Simulation summary

PBEsol+DMFT run on FePt4Ni4 in I4/mmm, neutral vacant platinum site, supercell size: 27 atoms finished: largest long-lived d-shell local moment in the paramagnetic state = 2.893 μ_B, max. d-shell μ_inst = 3.038 μ_B
PBEsol+DMFT run on HfNb3O8 in R-3m finished: largest long-lived d-shell local moment in the paramagnetic state = 0.813 μ_B, max. d-shell μ_inst = 1.508 μ_B, quasiparticle mass enhancement = 2.658
PBEsol+DMFT run on Fe4Pt4Ni in I4/mmm, (100) surface, 8.1 Å film finished: largest long-lived d-shell local moment in the paramagnetic state = 2.743 μ_B, max. d-shell μ_inst = 2.925 μ_B
PBEsol+DMFT run on HfFeNi6 in P4/mmm finished: largest long-lived d-shell local moment in the paramagnetic state = 2.672 μ_B, max. d-shell μ_inst = 2.849 μ_B
PBEsol+DMFT run on HfTiNbSn in P4mm finished: largest long-lived d-shell local moment in the paramagnetic state = 0.115 μ_B, max. d-shell μ_inst = 1.730 μ_B, quasiparticle mass enhancement = 1.106
PBEsol+DMFT run on α-PbCl2-type MnF2, (001) facet, film thickness 3.4 Å (remark: not the ground state) finished: largest long-lived d-shell local moment in the paramagnetic state = 4.923 μ_B, max. d-shell μ_inst = 4.930 μ_B
PBEsol+DMFT run on RhPt in R-3m finished: largest long-lived d-shell local moment in the paramagnetic state = 0.196 μ_B, max. d-shell μ_inst = 1.302 μ_B, quasiparticle mass enhancement = 1.150
PBEsol+DMFT run on AgCu2AlS4 in I-42m finished: largest long-lived d-shell local moment in the paramagnetic state = 0.029 μ_B, max. d-shell μ_inst = 0.450 μ_B
PBEsol+DMFT run on PdCo2B in Cmcm finished: largest long-lived d-shell local moment in the paramagnetic state = 0.597 μ_B, max. d-shell μ_inst = 1.535 μ_B, quasiparticle mass enhancement = 1.968
PBEsol+DMFT run on TiCrMo2C2N2 in P-3m1, m/n superlattice, m = 2, n = 2 finished: largest long-lived d-shell local moment in the paramagnetic state = 0.192 μ_B, max. d-shell μ_inst = 1.883 μ_B, quasiparticle mass enhancement = 1.190
PBEsol+DMFT run on TiTe in I41md finished: largest long-lived d-shell local moment in the paramagnetic state = 0.152 μ_B, max. d-shell μ_inst = 1.710 μ_B, quasiparticle mass enhancement = 1.251
PBEsol+DMFT run on ordered TiSe0.5S0.5 in P-6m2, m/n superlattice, m = 1, n = 1 finished: largest long-lived d-shell local moment in the paramagnetic state = 0.060 μ_B, max. d-shell μ_inst = 1.599 μ_B, quasiparticle mass enhancement = 1.214
PBEsol+DMFT run on FeCo2Sb in I4/mmm, ε_biax = -1% in the (001) plane finished: largest long-lived d-shell local moment in the paramagnetic state = 2.349 μ_B, max. d-shell μ_inst = 2.589 μ_B
PBEsol+DMFT run on CoAg7 in Fm-3m (remark: not the ground state) finished: largest long-lived d-shell local moment in the paramagnetic state = 1.890 μ_B, max. d-shell μ_inst = 1.964 μ_B
PBEsol+DMFT run on VPtS4 in C2/m, ultrathin sheet, 1 layer thick finished: largest long-lived d-shell local moment in the paramagnetic state = 0.704 μ_B, max. d-shell μ_inst = 1.879 μ_B, quasiparticle mass enhancement = 1.658
PBEsol+DMFT run on LiLuNiSn in F-43m finished: largest long-lived d-shell local moment in the paramagnetic state = 0.004 μ_B, max. d-shell μ_inst = 0.982 μ_B
PBEsol+DMFT run on Sr2ScCuO6 in Fm-3m, in the unit cell of Sr2ScAuO6 finished: largest long-lived d-shell local moment in the paramagnetic state = 0.009 μ_B, max. d-shell μ_inst = 0.948 μ_B
PBEsol+DMFT run on TiS in Cmcm finished: largest long-lived d-shell local moment in the paramagnetic state = 0.208 μ_B, max. d-shell μ_inst = 1.622 μ_B, quasiparticle mass enhancement = 1.290
PBEsol+DMFT run on Ti2Co in I4/mmm, +2.4% uniaxial deformation along [110] finished: largest long-lived d-shell local moment in the paramagnetic state = 0.290 μ_B, max. d-shell μ_inst = 1.650 μ_B, quasiparticle mass enhancement = 1.381
PBEsol+DMFT run on Ta3Mo in C2/m finished: largest long-lived d-shell local moment in the paramagnetic state = 0.037 μ_B, max. d-shell μ_inst = 1.722 μ_B, quasiparticle mass enhancement = 1.020
PBEsol+DMFT run on HfVSe2Te2 in P-3m1 finished: largest long-lived d-shell local moment in the paramagnetic state = 1.457 μ_B, max. d-shell μ_inst = 2.153 μ_B, quasiparticle mass enhancement = 2.340
PBEsol+DMFT run on Ru2FeAl in Fm-3m, ε_biax = +1.6% in the (110) plane (remark: not the ground state) finished: largest long-lived d-shell local moment in the paramagnetic state = 2.539 μ_B, max. d-shell μ_inst = 2.790 μ_B
PBEsol+DMFT run on Nb2AuC in R-3m finished: largest long-lived d-shell local moment in the paramagnetic state = 0.065 μ_B, max. d-shell μ_inst = 1.695 μ_B, quasiparticle mass enhancement = 1.074
PBEsol+DMFT run on zinc blende GaN, substitutional cobalt impurity at the gallium site, 1 out of 16 finished: largest long-lived d-shell local moment in the paramagnetic state = 3.599 μ_B, max. d-shell μ_inst = 3.649 μ_B
PBEsol+DMFT run on TiCrN2 in P-3m1 (remark: not the ground state) finished: largest long-lived d-shell local moment in the paramagnetic state = 2.889 μ_B, max. d-shell μ_inst = 3.123 μ_B
PBEsol+DMFT run on Ru2Ni in Cmcm, (001) facet, film thickness 6.3 Å finished: largest long-lived d-shell local moment in the paramagnetic state = 0.231 μ_B, max. d-shell μ_inst = 1.626 μ_B, quasiparticle mass enhancement = 1.435
PBEsol+DMFT run on RhAl in P213, in the unit cell of PtAl finished: largest long-lived d-shell local moment in the paramagnetic state = 0.000 μ_B, max. d-shell μ_inst = 1.141 μ_B, quasiparticle mass enhancement = 1.088
PBEsol+DMFT run on TaVW2 in Fm-3m finished: largest long-lived d-shell local moment in the paramagnetic state = 0.089 μ_B, max. d-shell μ_inst = 1.802 μ_B, quasiparticle mass enhancement = 1.064
PBEsol+DMFT run on Mg2SiO4 in Cmc21, Co substituting for Mg (6-fold site), 12.5% Co finished: largest long-lived d-shell local moment in the paramagnetic state = 2.858 μ_B, max. d-shell μ_inst = 2.883 μ_B
PBEsol+DMFT run on Ti2Zr2O in P4/mmm, ε_biax = +1.6% in the (110) plane finished: largest long-lived d-shell local moment in the paramagnetic state = 0.289 μ_B, max. d-shell μ_inst = 1.676 μ_B, quasiparticle mass enhancement = 1.211
PBEsol+DMFT run on ordered Ru2Si0.5Ge0.5 in Pmc21 finished: largest long-lived d-shell local moment in the paramagnetic state = 0.119 μ_B, max. d-shell μ_inst = 1.515 μ_B, quasiparticle mass enhancement = 1.191
PBEsol+DMFT run on Mn4VFeSn2N2 in I4/mmm, in the unit cell of Mn4VFeGe2N2 finished: largest long-lived d-shell local moment in the paramagnetic state = 1.144 μ_B, max. d-shell μ_inst = 2.212 μ_B, quasiparticle mass enhancement = 2.697